* BaPbSnF6 (P4/nmm), element: F, temperature: 800, vacancies: 0: PET-MAD corrected by r2SCAN+rVV10, by classical dynamics log10 of F's tracer diffusion coefficient (or its upper limit) at 800 K in the perfect crystal, in dynamics under a potential corrected by DFT -5.77 cm²/s, log ionic conductivity of F (or its upper limit) at 800 K in the perfect crystal -0.55 log₁₀ of S/cm, activation energy of F's diffusion in the perfect crystal, in dynamics under a potential corrected by DFT 0.61 eV